DFT-HSE06 gives ordered Ge$_{0.875}$Si$_{0.125}$O$_2$ (space group No. 3) a calculated band gap with spin-orbit coupling of 5.63 eV.
DFT-r2SCAN gives SrMgCu$_2$Zn (space group No. 44) a nearest neighbours (Cu–Zn) of 2.54 Å, a nearest neighbours (Mg–Cu) of 2.60 Å and a nearest neighbours (Sr–Cu) of 3.17 Å.
r²SCAN+rVV10 gives the Mössbauer hyperfine parameters of 57Fe in C$_{28}$H$_{20}$Cl$_6$FeN$_4$ (space group No. 2) an isomer shift against α-iron (Fe) of 0.40 mm/s, a quadrupole splitting (Fe) of 1.82 mm/s, a field gradient Vzz (Fe) of 10.8 ×10²¹ V/m² and a field gradient's asymmetry (Fe) of 0.28.
DFT-r2SCAN predicts that Ta$_2$WSi$_6$ (space group No. 21) has a permittivity at 633 nm (ε1) of 23 and a permittivity at 633 nm (ε2) of 19.